Simulation summary

Calculations on intermetallic MnPd4Ag (C2/m, No. 12) with DFT (r2SCAN) yield an energy above the ground-state hull of 40 meV atom⁻¹, a crystal binding energy relative to isolated atoms of 3.98 eV per atom, an electronic DOS g(E_F) of 0.50 per eV per atom, a Sommerfeld constant without mass enhancement of 7.02 mJ/(mol K²) and a theoretical density of 10.65 g/cm^3. With DFT (r2SCAN), we obtain for GdRuC2 (Cmcm) an energy above the ground-state hull of 32 meV atom⁻¹, a crystal binding energy relative to isolated atoms of 6.66 eV per atom, an electronic DOS g(E_F) of 0.47 per eV per atom, a Sommerfeld constant without mass enhancement of 4.40 mJ/(mol K²) and a theoretical density of 8.89 g/cm^3. With DFT (r2SCAN), we obtain for Mg4PdZn2 (R-3m) an energy above the ground-state hull of 72 meV atom⁻¹, a crystal binding energy relative to isolated atoms of 2.23 eV per atom, an electronic DOS g(E_F) of 0.31 per eV per atom, a Sommerfeld constant without mass enhancement of 5.04 mJ/(mol K²) and a theoretical density of 4.30 g/cm^3. With DFT (r2SCAN), we obtain for V6NiAu (Pm-3) an energy above the ground-state hull of 32 meV atom⁻¹, a crystal binding energy relative to isolated atoms of 4.63 eV per atom, an electronic DOS g(E_F) of 0.98 per eV per atom, a Sommerfeld constant without mass enhancement of 18.56 mJ/(mol K²), a theoretical density of 8.60 g/cm^3 and a DFT+SOC formation energy of -0.134 eV per atom. With DFT (r2SCAN), we obtain for intermetallic Ca2Pd4AuGa3 (P-4m2, No. 115) an energy above the ground-state hull of 94 meV atom⁻¹, a crystal binding energy relative to isolated atoms of 3.96 eV per atom, an electronic DOS g(E_F) of 0.36 per eV per atom, a Sommerfeld constant without mass enhancement of 8.6 mJ/(mol K²), a theoretical density of 8.00 g/cm^3 and a DFT+SOC formation energy of -0.713 eV per atom. Calculations on MoPt2-type CrNi2 (Immm, No. 71) with DFT (r2SCAN) yield an energy above the ground-state hull of 12 meV atom⁻¹, a crystal binding energy relative to isolated atoms of 4.25 eV per atom, an electronic DOS g(E_F) of 0.92 per eV per atom, a Sommerfeld constant without mass enhancement of 6.48 mJ/(mol K²) and a theoretical density of 8.44 g/cm^3. Calculations on intermetallic Ba2Pd3Au (R-3m, No. 166) with DFT (r2SCAN) yield an energy above the ground-state hull of 40 meV atom⁻¹, a crystal binding energy relative to isolated atoms of 3.95 eV per atom, an electronic DOS g(E_F) of 0.57 per eV per atom, a Sommerfeld constant without mass enhancement of 8.04 mJ/(mol K²), a theoretical density of 9.84 g/cm^3 and a DFT+SOC formation energy of -0.652 eV per atom. With DFT (r2SCAN), we obtain for palladium rhodium oxide (Pd2RhO4) (C2/m, No. 12) an energy above the ground-state hull of 109 meV atom⁻¹, a crystal binding energy relative to isolated atoms of 4.21 eV per atom, an electronic DOS g(E_F) of 0.23 per eV per atom, a Sommerfeld constant without mass enhancement of 3.85 mJ/(mol K²) and a theoretical density of 8.10 g/cm^3. With DFT (r2SCAN), we obtain for BaNiSn2 (Cmmm) an energy above the ground-state hull of 59 meV atom⁻¹, a crystal binding energy relative to isolated atoms of 3.79 eV per atom, an electronic DOS g(E_F) of 0.58 per eV per atom, a Sommerfeld constant without mass enhancement of 5.48 mJ/(mol K²), a theoretical density of 6.82 g/cm^3 and a DFT+SOC formation energy of -0.488 eV per atom. Calculations on intermetallic CaYGa3 (Cmcm, No. 63) with DFT (r2SCAN) yield an energy above the ground-state hull of 44 meV atom⁻¹, a crystal binding energy relative to isolated atoms of 3.58 eV per atom, an electronic DOS g(E_F) of 0.57 per eV per atom, a Sommerfeld constant without mass enhancement of 6.70 mJ/(mol K²) and a theoretical density of 4.83 g/cm^3. Calculations on Ba6BiSe2I3 (C2/m, No. 12) with r2SCAN+rVV10 yield an energy above the ground-state hull of 1 meV atom⁻¹, a crystal binding energy relative to isolated atoms of 4.01 eV per atom, an electronic DOS g(E_F) of 0.37 per eV per atom, a Sommerfeld constant without mass enhancement of 10.4 mJ/(mol K²), a theoretical density of 5.33 g/cm^3 and a DFT+SOC formation energy of -1.865 eV per atom. Calculations on Y2NS (R-3m, No. 166) with DFT (r2SCAN) yield an energy above the ground-state hull of 9 meV atom⁻¹, a crystal binding energy relative to isolated atoms of 6.10 eV per atom, an electronic DOS g(E_F) of 0.31 per eV per atom, a Sommerfeld constant without mass enhancement of 2.92 mJ/(mol K²) and a theoretical density of 5.24 g/cm^3. Calculations on strontium lanthanum tin nitride (SrLa2SnN) (P4/mmm, No. 123) with r2SCAN+rVV10 yield an energy above the ground-state hull of 24 meV atom⁻¹, a crystal binding energy relative to isolated atoms of 4.85 eV per atom, an electronic DOS g(E_F) of 0.44 per eV per atom, a Sommerfeld constant without mass enhancement of 5.25 mJ/(mol K²), a theoretical density of 6.18 g/cm^3 and a DFT+SOC formation energy of -1.120 eV per atom. With DFT (r2SCAN), we obtain for Ca2Sc2Sb2O (I4/mmm) an energy above the ground-state hull of 25 meV atom⁻¹, a crystal binding energy relative to isolated atoms of 4.61 eV per atom, an electronic DOS g(E_F) of 0.48 per eV per atom, a Sommerfeld constant without mass enhancement of 7.91 mJ/(mol K²), a theoretical density of 4.48 g/cm^3 and a DFT+SOC formation energy of -1.735 eV per atom. Calculations on Ni2Pt (Pm) with DFT (r2SCAN) yield an energy above the ground-state hull of 25 meV atom⁻¹, a crystal binding energy relative to isolated atoms of 5.07 eV per atom, an electronic DOS g(E_F) of 1.11 per eV per atom, a Sommerfeld constant without mass enhancement of 7.83 mJ/(mol K²), a theoretical density of 14.04 g/cm^3 and a DFT+SOC formation energy of -0.075 eV per atom. Calculations on HfMnIr2 (Fm-3m) with DFT (r2SCAN) yield an energy above the ground-state hull of 29 meV atom⁻¹, a crystal binding energy relative to isolated atoms of 6.77 eV per atom, an electronic DOS g(E_F) of 0.19 per eV per atom, a Sommerfeld constant without mass enhancement of 1.80 mJ/(mol K²), a theoretical density of 16.17 g/cm^3 and a DFT+SOC formation energy of -0.801 eV per atom.